| compound | method | interface energy per unit area [J m⁻²] |
|---|---|---|
| VPt2 on Ge(110) | r2SCAN | 0.46 |
| YIn on Ge(111) | r2SCAN | -0.29 |
| AlSb(110)–NiSi2 interface | r2SCAN | 0.830 |
| AlGaN2(0001)–CaAl2 interface | r2SCAN | 0.19 |
| 6H-SiC(0001)–WB2 interface | r2SCAN | 1.28 |
| 3C-SiC(110)–Er3Si5 interface | r2SCAN | 1.58 |
| GaN(10-10)–Mo3Ga interface | r2SCAN | 2.09 |
| Li on 3C-SiC(110) | r2SCAN | 1.05 |
| Si(111)–Cr3Si interface, with As segregated at the interface | r2SCAN | 1.43 |
| Ga2AsP(001)–Ru interface | r2SCAN | 1.33 |
| 6H-SiC(000-1)–VSn2 interface | r2SCAN | 1.45 |
| VPd3 on 6H-SiC(0001) | r2SCAN | 0.84 |
| Ge(100)–WSi2 interface | r2SCAN | 2.22 |
| AlN(000-1)–IrO2 interface | r2SCAN | -3.58 |
| ZnTe(001)–V3Pt interface | r2SCAN | 1.33 |
| InGaAs2(110)–α-FeSi2 interface | r2SCAN | 1.85 |
| 3C-SiC(110)–TiOs interface | r2SCAN | 1.87 |
| AlN(000-1)–Ti2Ga interface | r2SCAN | 2.06 |
| Hf5Sn3 on GaAs(001) | r2SCAN | 0.01 |
| K on AlN(0001) | r2SCAN | 1.95 |
| ReSi on Si(111), with segregated Pt | r2SCAN | 0.29 |
| GaN(0001)–MoIr interface | r2SCAN | 2.30 |
| CdTe(110)–Dy interface | r2SCAN | -2.11 |
| O-terminated diamond(111)–VNi3 interface | r2SCAN | -3.58 |